compound & space group & system & method & remark & result & experimental value \\
\hline
MgCrV(PO$_{4}$)$_{2}$F$_{2}$ & P$\bar{1}$, No. 2 & 300 K & r²SCAN+U & - & 3rd-order/2nd-order force ratio in percent for thermal displacements with classical statistics 13; percentage of the inverse lifetime of heat-carrying phonons due to four-phonon collisions 18; wave-like tunneling share of κ$_{L}$ in percent 6 & - \\
YPdAl4 & Cmcm & - & r2SCAN & - & mean atomic volume 18.2 Å³ per atom & - \\
Hf5Sn2N3 & R-3m & - & r2SCAN & - & calculated density 12.53 g/cm3; energy relative to competing phases 60 meV per atom; cohesive energy E$_{c}$ 6.52 eV per atom; electronic density of states at the Fermi level N(E$_{F}$) 0.29 per eV per atom & - \\
melt-quenched amorphous Ga$_{29}$As$_{21}$Ge$_{11}$Se$_{39}$ & - & - & r²SCAN with HSE06's shift & a learned potential made the glass; this method failed a lab check: Tauc gap, between like materials & calculated Tauc gap energy E$_{T}$ 1.398 eV & - \\
Y$_{2}$ScCSb & P4/mmm, No. 123 & - & r2SCAN & - & unscreened free-electron (Drude) plasma energy 4.27 eV; first (lowest) plasmon energy 15.26 eV; negative of the ratio of the real to the imaginary part of the permittivity at 633 nm 0.03; solar absorptance at zero transmittance 53 %; light transmittance τ$_{v}$ of a 10 nm layer 49 %; spectral width of the hyperbolic regime 0.00 eV & - \\
barium calcium iridium oxide (Ba$_{2}$CaIrO$_{6}$) & Fm$\bar{3}$m, No. 225 & 600 K & r2SCAN & - & cutoff frequency for 50% of the phonon heat transport 74 1/cm; cutoff frequency for 90% of the phonon heat transport 274 1/cm & - \\
molybdenum oxide (Mo$_{6}$O$_{11}$) & P$\bar{1}$, No. 2 & - & r²SCAN+U & - & average volume of molybdenum atoms by Bader partitioning 11.3 Å³; average volume of oxygen atoms by Bader partitioning 12.1 Å³ & - \\
P4/mbm Ta3B2(100) on Pnnm RuP2(001) & - & - & r²SCAN+rVV10 & - & shortest distance across the interface 2.04 Å; interface dipole potential -1.46 eV & - \\
Hf2ON2 & P1 & interstitial N & r²SCAN with HSE06 band edges & further charges may be stable & zero-phonon line for electron capture in charge state 0 1.62 eV; reorganization energy for electron capture by the q = 0 defect 1.03 eV & - \\
hafnium zirconium nickel phosphide (HfZrNiP) & P2$_{1}$/m, No. 11 & - & r2SCAN & - & mean atomic volume 16.4 Å³ per atom & - \\
cubic Y2O3 & Ia-3 & on the r2SCAN structure & G0W0 from HSE06 & - & calculated minimum vertical gap between the valence and conduction bands 6.67 eV & band gap = 5.6 eV (approximate) \\
MgCdS2 & P-4m2 & - & HSE06 & - & lattice constant a 4.090 Å; lattice constant c 5.746 Å & - \\
KCaBe$_{2}$(BO$_{3}$)$_{2}$F & P$\bar{3}$1c, No. 163 & 300 K & r2SCAN & - & lattice contribution to the thermal conductivity along a within one grain of size 100 nm 4.3 W/(m K); lattice thermal conductivity along the b axis within a single 100 nm grain 4.3 W/(m K); lattice thermal conductivity along the c axis within a single 100 nm grain 2.6 W/(m K) & - \\
YSc5In4 & P4/mmm & - & r2SCAN & - & per-atom electron population of the occupied Y(4d) states 2.3; occupied Y 4d band centre relative to E$_{F}$ -0.96 eV; per-atom electron population of the occupied Sc(3d) states 1.8; occupied Sc 3d band centre relative to E$_{F}$ -1.33 eV; per-atom electron population of the occupied In(5s) states 1.2; occupied In 5s band centre relative to E$_{F}$ -5.93 eV & - \\
strontium magnesium bismuth antimonide (Sr$_{2}$MgBiSb) & Cmc2$_{1}$, No. 36 & - & r²SCAN shifted to the HSE06 gap+SOC & - & index of refraction along a at a wavelength of 589 nm 4.13; refractive index for 589 nm light polarised parallel to the b-axis 4.13; refractive index for 589 nm light polarised parallel to the c-axis 3.98 & - \\
Na$_{3}$GeTe$_{3}$ & P2$_{1}$/c, No. 14 & - & r²SCAN+rVV10 & - & Ge–Ge nearest-neighbor distance 2.46 Å; minimum Ge–Te interatomic distance 2.58 Å; minimum Na–Te interatomic distance 3.07 Å & - \\